Computed values

Calculations on intermetallic Sc₂Ni₂Sn (space group Immm, #71) with vdW-DF2 yield a unit cell volume of 184.7 Å³ and a number of formula units Z of 2.

Calculations on strontium silver selenide (SrAg₂Se₂) (space group P3̄m1, #164) with r2SCAN+rVV10 yield a unit cell volume (5 atoms) of 121.8 Å³.

With rev-vdW-DF2, we obtain for Mo₄S₅SeTe₂ (space group P3m1, #156) a unit cell volume of 238.1 Å³ and a number of formula units Z of 1.

With GGA-PBE, we obtain for titanium cobalt nickel germanide (Ti₂CoNiGe₂) (space group Pmn2₁, #31) a unit cell volume (Z = 2) of 167.5 Å³.

Calculations on VCoSi (space group F-43m) with GGA-PBE yield a unit cell volume (12 atoms) of 158.9 Å³ and a volume per atom of 13.25 Å³.

With GGA-PBEsol, we obtain for sodium lithium oxide (NaLi₅O₆) (space group R32, #155) a unit cell volume (hexagonal axes, Z = 3) of 331.2 Å³.

Calculations on Au2GaSb (space group R3m) with rev-vdW-DF2 yield a unit cell volume (hexagonal axes, Z = 3) of 259.0 Å³ and a volume per atom of 21.58 Å³.

With GGA-PBEsol, we obtain for lanthanum cerium copper oxide (La₃CeCu₂O₈) (space group Amm2, #38) a unit cell volume (28 atoms) of 381.1 Å³.

Calculations on La₂O₂Te (space group I4/mmm, #139) with HSEsol yield a unit cell volume of 216.5 Å³, a number of formula units Z of 2 and a volume per atom of 21.65 Å³.

Calculations on CsRb2K2Br5 (space group C2/m) with r2SCAN+rVV10 yield a unit cell volume (40 atoms) of 1753 Å³.

With r²SCAN, we obtain for manganese aluminum silicide (Mn₈Al₉Si₇) (space group P4mm, #99) a unit cell volume (Z = 1) of 289.0 Å³.

Calculations on promethium aluminum oxide (PmAlO₃) (space group Pnma, #62) with BEEF-vdW yield a unit cell volume (Z = 4) of 217.4 Å³.

With r2SCAN+rVV10, we obtain for molybdenum selenide (MoSe) (space group C2/m, #12) a unit cell volume of 3096 Å³, a number of atoms in the cell of 160 and a volume per atom of 19.35 Å³.

With r²SCAN, we obtain for LiClO₄ (space group Pna2₁, #33) a unit cell volume (24 atoms) of 287.0 Å³.

Calculations on AlSb (space group F-43m) with PET-MAD-S 1.6 (machine-learned potential) yield a unit cell volume (8 atoms) of 236.4 Å³.

Calculations on Cd₄Zn₄S₇Se (space group P3m1, #156) with GGA-PBEsol yield a unit cell volume of 355.6 Å³ and a number of formula units Z of 1.